First-principles data

When Ir3 La1 [R-3m] is calculated with r2SCAN, the magnetic moment is 0.00 μ_B/atom.

We ran r2SCAN+U on Fe2 O6 S1 [R3m] and found that its magnetic moment is 0.00 μ_B/atom.

When Cr1 Li1 O4 Rb1 [P63] is calculated with PBE, the magnetic moment is 0.00 μ_B/atom.

We ran r2SCAN+rVV10 on O9 Te4 [R-3] and found that its magnetic moment is 0.00 μ_B/atom.

We ran r2SCAN on H8 Mg2 Ru1 Sr1 [P-3m1] and found that its magnetic moment is 0.00 μ_B/atom.

When Li10Zn2O7 [I-4m2] is calculated with r2SCAN, the magnetic moment is 0.00 μ_B/atom.

When B3 Y1 [P4/mbm] is calculated with PBE, the magnetic moment is 0.00 μ_B/atom.

When ZrTiTe4 [P-3m1] is calculated with r2SCAN+rVV10, the magnetic moment is 0.00 μ_B/atom.

When F4 O1 S1 [Imm2] is calculated with r2SCAN+rVV10, the magnetic moment is 0.00 μ_B/atom.

When Ag1 Br2 Li1 [R-3m] is calculated with r2SCAN+rVV10, the magnetic moment is 0.00 μ_B/atom.

We ran r2SCAN on CaVSiO5 [P21/c] and found that its magnetic moment is 0.00 μ_B/atom.

When In1 S2 Ta1 [P-6m2] is calculated with PBE, the magnetic moment is 0.00 μ_B/atom.

We ran r2SCAN on B2 Co1 Ta3 [Amm2] and found that its magnetic moment is 0.00 μ_B/atom.

We ran PBE on NaBF4 [I-42m] and found that its magnetic moment is 0.00 μ_B/atom.

We ran r2SCAN on Al1 C1 Re2 Y1 [Cmcm] and found that its magnetic moment is 0.00 μ_B/atom.

When In3 Pd4 Tb1 [P4/mmm] is calculated with PBE (remark: 4f moments left out), the magnetic moment is 0.00 μ_B/atom.

When Mg5 Sn3 Sr1 [Amm2] is calculated with r2SCAN, the magnetic moment is 0.00 μ_B/atom.

We ran r2SCAN on Ba5 In3 Pb1 Tl2 [P-6m2] and found that its magnetic moment is 0.00 μ_B/atom.

We ran r2SCAN on Cd3 Cs2 Te4 [Ibam] and found that its magnetic moment is 0.00 μ_B/atom.

When Ba1 Ga2 Ge2 [I4/mmm] is calculated with r2SCAN+rVV10, the magnetic moment is 0.00 μ_B/atom.

When LaIrSi [I41md] is calculated with r2SCAN, the magnetic moment is 0.00 μ_B/atom.

When As1 S1 Te1 [Pba2] is calculated with r2SCAN+D4, the magnetic moment is 0.00 μ_B/atom.

We ran PBE on K1 O2 Tl1 [R-3m] and found that its magnetic moment is 0.00 μ_B/atom.

When Ni2 O8 Pb1 Sn2 [R-3m] is calculated with r2SCAN, the magnetic moment is 0.00 μ_B/atom.